DFT results

compound  space group  theory  result
MnGeO₄  I4₁md, tetragonal  r²SCAN+U shifted to the HSE06 gap  computed absorption threshold measured from the band-gap energy 0.68 eV; threshold energy for direct absorption of 10 per micrometer 3.52 eV; α_direct at λ = 589 nm 0.00 per μm; limiting efficiency of a 0.5-micrometre-thick solar cell based on the direct absorption spectrum 2.6 %
Pa₂I₈Cl  C2/m, monoclinic  r²SCAN+rVV10 shifted to the HSE06 gap  computed absorption threshold measured from the band-gap energy 0.00 eV; α_direct at λ = 589 nm 0.42 per μm; limiting efficiency of a 0.5-micrometre-thick solar cell based on the direct absorption spectrum 15.2 %
Bi4Te3Se3  R3m  r²SCAN shifted to the HSE06 gap + spin-orbit coupling  computed absorption threshold measured from the band-gap energy 0.01 eV; threshold energy for direct absorption of 10 per micrometer 0.98 eV; α_direct at λ = 589 nm 72 per μm; limiting efficiency of a 0.5-micrometre-thick solar cell based on the direct absorption spectrum 5.0 %
CsMnSb  P4/nmm, tetragonal  r²SCAN+rVV10 shifted to the HSE06 gap  computed absorption threshold measured from the band-gap energy 0.25 eV; threshold energy for direct absorption of 10 per micrometer 2.19 eV; α_direct at λ = 589 nm 5.2 per μm; limiting efficiency of a 0.5-micrometre-thick solar cell based on the direct absorption spectrum 26.6 %
Cs₄ZnSb₂  R3̄m, rhombohedral  r²SCAN+rVV10 shifted to the HSE06 gap  computed absorption threshold measured from the band-gap energy 0.54 eV; threshold energy for direct absorption of 10 per micrometer 2.37 eV; α_direct at λ = 589 nm 1.3 per μm; limiting efficiency of a 0.5-micrometre-thick solar cell based on the direct absorption spectrum 14.9 %
KZnAs  P6̄m2, hexagonal  r²SCAN+rVV10 shifted to the HSE06 gap  computed absorption threshold measured from the band-gap energy 0.13 eV; threshold energy for direct absorption of 10 per micrometer 1.99 eV; α_direct at λ = 589 nm 12 per μm; limiting efficiency of a 0.5-micrometre-thick solar cell based on the direct absorption spectrum 28.1 %
ZnIn₂Te₂S₂  P1, triclinic  r²SCAN+rVV10 shifted to the HSE06 gap  computed absorption threshold measured from the band-gap energy 0.11 eV; threshold energy for direct absorption of 10 per micrometer 2.71 eV; α_direct at λ = 589 nm 1.8 per μm; limiting efficiency of a 0.5-micrometre-thick solar cell based on the direct absorption spectrum 23.1 %
Na2Mn2Cl7  C2/m  r²SCAN+U+rVV10 shifted to the HSE06 gap  computed absorption threshold measured from the band-gap energy 0.02 eV; threshold energy for direct absorption of 10 per micrometer 1.23 eV; limiting efficiency of a 0.5-micrometre-thick solar cell based on the direct absorption spectrum 32.1 %
KHgRu₂O₈  P1̄, triclinic  r²SCAN shifted to the HSE06 gap  computed absorption threshold measured from the band-gap energy 0.25 eV; threshold energy for direct absorption of 10 per micrometer 0.78 eV; α_direct at λ = 589 nm 14 per μm; limiting efficiency of a 0.5-micrometre-thick solar cell based on the direct absorption spectrum 7.6 %
BaGaSb  P3m1, trigonal  r²SCAN+rVV10 shifted to the HSE06 gap  computed absorption threshold measured from the band-gap energy 0.47 eV; threshold energy for direct absorption of 10 per micrometer 0.87 eV; α_direct at λ = 589 nm 40 per μm; limiting efficiency of a 0.5-micrometre-thick solar cell based on the direct absorption spectrum 7.0 %
ReAlSi  P4/nmm  r²SCAN shifted to the HSE06 gap + spin-orbit coupling  computed absorption threshold measured from the band-gap energy 0.49 eV; threshold energy for direct absorption of 10 per micrometer 2.45 eV; α_direct at λ = 589 nm 7.3 per μm; limiting efficiency of a 0.5-micrometre-thick solar cell based on the direct absorption spectrum 18.7 %
CaZnSnAs₂  Cmc2₁, orthorhombic  r²SCAN shifted to the HSE06 gap  computed absorption threshold measured from the band-gap energy 0.28 eV; threshold energy for direct absorption of 10 per micrometer 2.05 eV; α_direct at λ = 589 nm 13 per μm; limiting efficiency of a 0.5-micrometre-thick solar cell based on the direct absorption spectrum 26.9 %
NaCoRuCl₆  C2, monoclinic  r²SCAN+U shifted to the HSE06 gap  computed absorption threshold measured from the band-gap energy 0.03 eV; threshold energy for direct absorption of 10 per micrometer 2.54 eV; α_direct at λ = 589 nm 2.2 per μm; limiting efficiency of a 0.5-micrometre-thick solar cell based on the direct absorption spectrum 15.3 %
Sb₂(PO₄)₃  R3̄, rhombohedral  r²SCAN shifted to the HSE06 gap  computed absorption threshold measured from the band-gap energy 1.89 eV; threshold energy for direct absorption of 10 per micrometer 3.13 eV; α_direct at λ = 589 nm 0.00 per μm; limiting efficiency of a 0.5-micrometre-thick solar cell based on the direct absorption spectrum 0.7 %
Na₃LaP₂  P3̄m1, trigonal  r²SCAN shifted to the HSE06 gap  computed absorption threshold measured from the band-gap energy 0.55 eV; threshold energy for direct absorption of 10 per micrometer 2.30 eV; α_direct at λ = 589 nm 0.00 per μm; limiting efficiency of a 0.5-micrometre-thick solar cell based on the direct absorption spectrum 13.2 %
RbNp₃O₉  Pm, monoclinic  r²SCAN shifted to the HSE06 gap  computed absorption threshold measured from the band-gap energy 0.77 eV; threshold energy for direct absorption of 10 per micrometer 3.38 eV; α_direct at λ = 589 nm 0.00 per μm; limiting efficiency of a 0.5-micrometre-thick solar cell based on the direct absorption spectrum 5.7 %
CuRhF6  P-31c  r²SCAN shifted to the HSE06 gap  computed absorption threshold measured from the band-gap energy 0.02 eV; threshold energy for direct absorption of 10 per micrometer 1.18 eV; α_direct at λ = 589 nm 55 per μm; limiting efficiency of a 0.5-micrometre-thick solar cell based on the direct absorption spectrum 29.7 %
LaCuSe₂  P2/m, monoclinic  r²SCAN+rVV10 shifted to the HSE06 gap  computed absorption threshold measured from the band-gap energy 0.24 eV; threshold energy for direct absorption of 10 per micrometer 2.49 eV; α_direct at λ = 589 nm 1.4 per μm; limiting efficiency of a 0.5-micrometre-thick solar cell based on the direct absorption spectrum 18.1 %
CaHfN2  R-3m  r²SCAN shifted to the HSE06 gap  computed absorption threshold measured from the band-gap energy 0.88 eV; threshold energy for direct absorption of 10 per micrometer 2.45 eV; α_direct at λ = 589 nm 0.00 per μm; limiting efficiency of a 0.5-micrometre-thick solar cell based on the direct absorption spectrum 8.7 %
CaBi15Ti12O48  P1  r²SCAN shifted to the HSE06 gap  computed absorption threshold measured from the band-gap energy 0.14 eV; threshold energy for direct absorption of 10 per micrometer 4.13 eV; α_direct at λ = 589 nm 3.6 per μm; limiting efficiency of a 0.5-micrometre-thick solar cell based on the direct absorption spectrum 20.9 %
IrSi3P2  P1  r²SCAN shifted to the HSE06 gap  computed absorption threshold measured from the band-gap energy 0.77 eV; threshold energy for direct absorption of 10 per micrometer 2.04 eV; α_direct at λ = 589 nm 12 per μm; limiting efficiency of a 0.5-micrometre-thick solar cell based on the direct absorption spectrum 13.4 %
FrK₂CrO₄  I4̄2m, tetragonal  r²SCAN+U shifted to the HSE06 gap  computed absorption threshold measured from the band-gap energy 0.33 eV; threshold energy for direct absorption of 10 per micrometer 4.93 eV; α_direct at λ = 589 nm 0.00 per μm; limiting efficiency of a 0.5-micrometre-thick solar cell based on the direct absorption spectrum 2.5 %
K₆PuBr₈  R3̄, rhombohedral  r²SCAN+rVV10 shifted to the HSE06 gap  computed absorption threshold measured from the band-gap energy 0.62 eV; threshold energy for direct absorption of 10 per micrometer 2.32 eV; α_direct at λ = 589 nm 0.60 per μm; limiting efficiency of a 0.5-micrometre-thick solar cell based on the direct absorption spectrum 17.6 %
CsMnSn3O8  P1  r²SCAN+U shifted to the HSE06 gap  computed absorption threshold measured from the band-gap energy 0.34 eV; threshold energy for direct absorption of 10 per micrometer 4.52 eV; α_direct at λ = 589 nm 0.00 per μm; limiting efficiency of a 0.5-micrometre-thick solar cell based on the direct absorption spectrum 3.5 %